TlVBr<sub>2</sub>F (space group P4/mmm) | r2SCAN+U+rVV10 | distance to the next valence band of its spin: 0.00 eV